DFT results

MgAuGa3 (No. 11)
functional: r²SCAN
unscreened plasma energy of the conduction electrons: 5.65 eV
minimum unscreened plasma energy over polarizations: 4.46 eV
energy of the lowest-lying plasmon: 13.66 eV
localized surface plasmon resonance quality factor −ε1/ε2 at 633 nm: 0.57
absorptance averaged over the solar spectrum in the opaque limit: 26 %
luminous transmittance T_lum for a 10 nm thin film: 10 %

Ca2ZrNbN4 (No. 10)
functional: r²SCAN
ωp: 4.10 eV
root-mean-square Fermi velocity: 6.01 ×10⁵ m/s
λ × ρ0: 18.2 ×10⁻¹⁶ Ω m²
lowest Drude plasma frequency: 3.72 eV
maximum plasma frequency: 4.50 eV
ρλ product along the best axis: 15.5 ×10⁻¹⁶ Ω m²

Ti2MoC3 (No. 62), (001) facet, outermost layer half a plane of Ti2C2, subsurface Mo
functional: r²SCAN
out-of-plane displacement of outer carbon atoms (positive away from the slab centre): -0.14 Å
out-of-plane displacement of outer titanium atoms (positive away from the slab centre): -0.20 Å

Ag2SnF6 (No. 14)
functional: r²SCAN
m*_DOS (electrons): 0.54 mₑ
Nc at 300 K: 1e+19 cm⁻³
splitting between the lowest and second-lowest conduction bands: 2.05 eV
hole mass: 8.4 mₑ
hole DOS effective mass: 8.0 mₑ
Nv at 300 K: 5.7e+20 cm⁻³

CeAgCl5 (No. 15)
functional: r²SCAN+rVV10
E above hull: 47 meV/atom
cohesive energy: 3.80 eV atom⁻¹
D_calc: 3.64 g/cc

MgO (100) deposited on body-centered cubic W (100)
functional: r²SCAN+rVV10
remark: this method missed its lab check
zero-frequency relative permittivity of the film in the normal direction: 9.84

Ba2Zr7O16 (R-3), interstitial O
functional: r²SCAN with HSE06 band edges
remark: further charges may be stable
charge-state transition level (2+/0) referenced to the VBM: 1.08 eV
charge-state transition level (2+/0) under the CBM: 4.34 eV
charge-state transition level (0/-) referenced to the VBM: 2.10 eV
charge-state transition level (0/-) under the CBM: 3.32 eV
charge-state transition level (-/2-) referenced to the VBM: 2.29 eV
charge-state transition level (-/2-) under the CBM: 3.13 eV

SrCu6F8 (No. 148), +2.25% biaxial strain in (0001), no Poisson relaxation
functional: evGW0@r²SCAN
calculated direct gap Eg,dir: 1.958 eV

Ni2In3/CdSe (0001) metal-semiconductor junction
functional: r²SCAN with HSE06 band edges
remark: this method failed its lab check
n-type Schottky barrier height: 0.20 eV
p-type Schottky barrier height: 1.22 eV

CsNpCuPo3 (No. 63)
functional: r²SCAN+rVV10
remark: Two compounds that might be among its lowest competing phases, Np5Po3 (structure by analogy, space group P6_3/mcm, with 16 atoms in its primitive cell) and Np2Po3 (structure by analogy, space group I-42d, with 40 atoms in its primitive cell), went uncalculated, so the energy above the hull may be too low
E above hull: 48 meV/atom

Y4Ga2N (No. 139), (001) facet, t_film = 22.3 Å
functional: HSE06
calculated band gap: 0.00 eV

La4InAl3 (R-3m)
functional: r²SCAN
NN La–Al separation: 3.27 Å
NN La–In separation: 3.36 Å

YPoSe (No. 63)
functional: r²SCAN+rVV10
ΔHf: -1.52 eV atom⁻¹

Ti5WIn2 (I4/mmm)
functional: r²SCAN
magnetization M: 0.00 μ_B/atom

CaYAgAu (No. 216)
functional: r²SCAN
4d-projected electron count per Y site in the occupied bands: 2.3
Y 4d-band center vs. EF (occupied states): -2.02 eV
4d-projected electron count per Ag site in the occupied bands: 9.8
Ag 4d-band center vs. EF (occupied states): -5.21 eV
5d-projected electron count per Au site in the occupied bands: 9.7
Au 5d-band center vs. EF (occupied states): -4.82 eV

Pd4Co5Ni (P-6m2)
functional: MACE-MPA-0 (machine-learned potential)
ΔHf: 0.08 eV atom⁻¹

RbSmS2 (0001)/HfSe3 (001) interface
functional: r²SCAN+rVV10 with HSE06 band edges
remark: 4f levels left out
hole barrier from RbSmS2 into HfSe3: 0.10 eV
electron barrier from HfSe3 into RbSmS2: 2.36 eV

ordered In0.8Al0.2P (No. 119), (100) facet, t_film = 4.1 Å
functional: PBEsol
surface EA: 3.73 eV

Ba3As14 (No. 14)
functional: r²SCAN+rVV10
E(VB) − E(VB−1): 0.00 eV

C10H8CoN2S2 (No. 15), (001) facet, outermost layer H (out of CHS), subsurface H, C, CS (out of CHS) and C
functional: r²SCAN+rVV10
surface formation energy: 0.13 J/m²

NbTe2 (P-6m2)
functional: r²SCAN+rVV10
g(EF): 0.43 per eV per atom

Hf2Pt9Ga (No. 123), neutral missing platinum atom (site 1 of 4), relative to the pure elements, supercell of 24 atoms
functional: r²SCAN
formation energy: 1.38 eV

MgZrPd6 (No. 123)
functional: r²SCAN
abs. cross section per particle volume (small sphere in water, 400–700 nm): 10 μm²/μm³
abs. cross section per particle volume (small sphere in water, 700–1350 nm): 5.4 μm²/μm³

ordered Sn0.1875Ge0.8125 (No. 8), neutral missing germanium atom (site 6 of 13), periodic cell with 48 atoms
functional: r²SCAN
density of states N(E) averaged over approximately EF ± 0.4 eV: 0.147 states/eV per atom